Calculated properties

compound; space group; measured; method; result
ThRhSb; F-43m; -; HSE06+D3; "calculated least direct gap 1.71 eV; density 10.66 g/cm³; energy above competing phases -109 meV/atom"
HgBrCl; No. 62; -; hybrid DFT (HSE06); calculated least direct gap 3.71 eV
anorpiment (As₂S₃); -; As2S3 (phase not stated): smallest direct gap = 2.8 eV (single crystal, absorption); hybrid DFT (HSE06); calculated least direct gap 2.90 eV
LiCdBS₃; No. 9; -; hybrid DFT (HSE06); calculated least direct gap 3.97 eV
YTiTaO6; Cm; -; DFT (r2SCAN); calculated least direct gap 4.07 eV
RbCuS; No. 194; -; hybrid DFT (HSE06); calculated least direct gap 1.57 eV
NaLiGa₂Te₄; No. 82; -; hybrid DFT (HSE06); calculated least direct gap 2.49 eV
orthorhombic LaTaO₄; -; -; hybrid DFT (HSE06); calculated least direct gap 5.02 eV
Pb2TiGeO6; P4mm; -; r²SCANh; "calculated least direct gap 3.09 eV; density 8.08 g/cm³; energy above competing phases 56 meV/atom"
RaAg₂S₂; No. 139; -; HSEsol; "calculated least direct gap 1.71 eV; density 7.43 g/cm³"
NaSn₂Br₅; No. 11; -; hybrid DFT (HSE06); calculated least direct gap 3.04 eV
ZnBe₃Se₄; No. 215; -; hybrid DFT (HSE06); calculated least direct gap 3.54 eV
Na₂PtSe₂; No. 36; -; hybrid DFT (HSE06); calculated least direct gap 2.40 eV
NaMnPd₂O₆; No. 5; -; r²SCAN+U; calculated least direct gap 0.77 eV
Hg₂SeO₂F₂; No. 13; -; hybrid DFT (HSE06); calculated least direct gap 4.46 eV
pyrophanite (MnTiO₃); -; -; r²SCAN+U+rVV10; calculated least direct gap 2.65 eV